Simulation summary

r2SCAN+U run on LaCoO3 (P-1) finished: crystallographic density D_x = 7.11 g cm⁻³, decomposition energy (negative if stable) = -29 meV atom⁻¹ [measured: LaCoO3 (perovskite, R-3c): density = 7.3 g/cm³ (from unit-cell volume)]
r2SCAN run on W2TaN5 (P21/c, No. 14) finished: crystallographic density D_x = 12.43 g cm⁻³, decomposition energy (negative if stable) = 66 meV atom⁻¹, E_coh = 6.69 eV atom⁻¹